| crystal | space group | functional | remark | result |
|---|---|---|---|---|
| K2AgAuS2 | Ama2 | DFT-PBEsol | - | cell volume V (48 atoms) 1165 Å³; volume per atom 24.27 Å³ |
| BaMg2Zn2Ge2 | R-3m | DFT-r2SCAN | - | cell volume V (hexagonal axes) 457.7 Å³; number of atoms in the cell 21 |
| Fe4SbAs | Imma | N12 | doubtful: it relaxed to a cell whose proportions differ from the given one's by over 8% | cell volume V 310.9 Å³; number of formula units Z 4; volume per atom 12.95 Å³ |
| NbRu2RhAl2 | P4mm | PET-OMat-S (machine-learned potential) | - | cell volume V (Z = 1) 87.06 Å³ |
| K2Y2SO3 | Pm | MACE-MPA-0 (machine-learned potential) | - | cell volume V 154.3 Å³; number of formula units Z 1 |
| BaZrIn3Sn3 | P4mm | DFT-PBE | - | cell volume V 219.0 Å³; number of formula units Z 1 |
| Ba12Rh5Ag | C2/m | r2SCAN+rVV10 | - | cell volume V 1533 Å³; number of formula units Z 2; volume per atom 42.59 Å³ |
| FeNi2Ga | P4/mmm | DFT-PBEsol | - | cell volume V (Z = 1) 45.20 Å³ |
| Zr2Ge | P6222 | DFT-r2SCAN | - | cell volume V (Z = 6) 362.2 Å³; volume per atom 20.12 Å³ |
| Ca2FeMoO6 | P4/mmm | DFT-r2SCAN | doubtful | cell volume V (10 atoms) 118.4 Å³ |
| Ta8VCrC8 | P4/m | DFT-r2SCAN | - | cell volume V 214.0 Å³; number of formula units Z 1 |
| Nd3TaO7 | Cmcm | DFT-HSE06 | - | cell volume V 631.0 Å³; number of atoms in the cell 44; volume per atom 14.34 Å³ |
| AgAuAl | Fmm2 | DFT-PBEsol | - | cell volume V (12 atoms) 192.7 Å³; volume per atom 16.06 Å³ |
| NiAu2Ag | Cm | MACE-MPA-0 (machine-learned potential) | - | cell volume V 261.2 Å³; number of atoms in the cell 16 |
| Rh2Ir4In7Sn | Pm | DFT-r2SCAN | - | cell volume V 287.4 Å³; number of atoms in the cell 14 |
| AgNiCo3O8 | C2/m | r2SCAN+U | - | cell volume V (26 atoms) 301.1 Å³; volume per atom 11.58 Å³ |